First-principles data

compound	space group	method	result
Hf4NiPd	No. 124	r²SCAN	unscreened plasma frequency 1.74 eV; Fermi velocity v_F (rms) 2.05 ×10⁵ m/s; λ × ρ_0 36.1 ×10⁻¹⁶ Ω m²; lowest Drude plasma frequency 1.46 eV; ω_p,max 2.20 eV; resistivity scaling figure of merit ρλ for the best axis 25.5 ×10⁻¹⁶ Ω m²
ZrIrCu2	I4/mmm	r²SCAN	unscreened plasma frequency 4.81 eV; Fermi velocity v_F (rms) 6.42 ×10⁵ m/s; λ × ρ_0 15.2 ×10⁻¹⁶ Ω m²; lowest Drude plasma frequency 3.91 eV; ω_p,max 5.21 eV; resistivity scaling figure of merit ρλ for the best axis 12.9 ×10⁻¹⁶ Ω m²
Ni5Pt3	No. 65	r²SCAN	unscreened plasma frequency 6.22 eV; Fermi velocity v_F (rms) 3.82 ×10⁵ m/s; λ × ρ_0 6.32 ×10⁻¹⁶ Ω m²; lowest Drude plasma frequency 6.01 eV; ω_p,max 6.44 eV; resistivity scaling figure of merit ρλ for the best axis 5.96 ×10⁻¹⁶ Ω m²
Ag2TiV2Se6	No. 12	r²SCAN	unscreened plasma frequency 0.75 eV; Fermi velocity v_F (rms) 1.64 ×10⁵ m/s; λ × ρ_0 158 ×10⁻¹⁶ Ω m²; lowest Drude plasma frequency 0.60 eV; ω_p,max 0.83 eV; resistivity scaling figure of merit ρλ for the best axis 118 ×10⁻¹⁶ Ω m²
CaRhSbO6	P-31c	r²SCAN	unscreened plasma frequency 0.70 eV; Fermi velocity v_F (rms) 1.17 ×10⁵ m/s; λ × ρ_0 125 ×10⁻¹⁶ Ω m²; lowest Drude plasma frequency 0.34 eV; ω_p,max 0.83 eV; resistivity scaling figure of merit ρλ for the best axis 94.0 ×10⁻¹⁶ Ω m²
SrMg3Al8	P3m1	r²SCAN	unscreened plasma frequency 5.22 eV; Fermi velocity v_F (rms) 7.12 ×10⁵ m/s; λ × ρ_0 13.8 ×10⁻¹⁶ Ω m²; lowest Drude plasma frequency 4.35 eV; ω_p,max 5.61 eV; resistivity scaling figure of merit ρλ for the best axis 12.0 ×10⁻¹⁶ Ω m²
LaAu2Sn2	I4/mmm	r²SCAN	unscreened plasma frequency 4.77 eV; Fermi velocity v_F (rms) 8.13 ×10⁵ m/s; λ × ρ_0 19.4 ×10⁻¹⁶ Ω m²; lowest Drude plasma frequency 1.97 eV; ω_p,max 5.68 eV; resistivity scaling figure of merit ρλ for the best axis 14.1 ×10⁻¹⁶ Ω m²
Zr6FeNi	No. 38	r²SCAN	unscreened plasma frequency 2.17 eV; Fermi velocity v_F (rms) 1.87 ×10⁵ m/s; λ × ρ_0 21.5 ×10⁻¹⁶ Ω m²; lowest Drude plasma frequency 1.42 eV; ω_p,max 3.06 eV; resistivity scaling figure of merit ρλ for the best axis 11.7 ×10⁻¹⁶ Ω m²
cubic perovskite SrTaO3	No. 221	r²SCAN	unscreened plasma frequency 5.04 eV; Fermi velocity v_F (rms) 7.54 ×10⁵ m/s; λ × ρ_0 14.6 ×10⁻¹⁶ Ω m²
Sr2Ir4InSn3	No. 115	r²SCAN	unscreened plasma frequency 3.61 eV; Fermi velocity v_F (rms) 5.06 ×10⁵ m/s; λ × ρ_0 19.9 ×10⁻¹⁶ Ω m²; lowest Drude plasma frequency 2.79 eV; ω_p,max 3.95 eV; resistivity scaling figure of merit ρλ for the best axis 16.3 ×10⁻¹⁶ Ω m²
TaPt2Se3	P21/m	r2SCAN+rVV10	unscreened plasma frequency 2.42 eV; Fermi velocity v_F (rms) 3.70 ×10⁵ m/s; λ × ρ_0 32.7 ×10⁻¹⁶ Ω m²; lowest Drude plasma frequency 1.07 eV; ω_p,max 3.42 eV; resistivity scaling figure of merit ρλ for the best axis 17.4 ×10⁻¹⁶ Ω m²
Ag4In5Ga2	No. 2	r²SCAN	unscreened plasma frequency 6.40 eV; Fermi velocity v_F (rms) 9.97 ×10⁵ m/s; λ × ρ_0 12.9 ×10⁻¹⁶ Ω m²; lowest Drude plasma frequency 5.86 eV; ω_p,max 7.07 eV; resistivity scaling figure of merit ρλ for the best axis 10.5 ×10⁻¹⁶ Ω m²